When the 121Sb Mössbauer resonance in Sn4BiSb5 [#139] is calculated with r²SCAN+rVV10, the ⟨δ⟩ relative to InSb is -1.49 mm/s.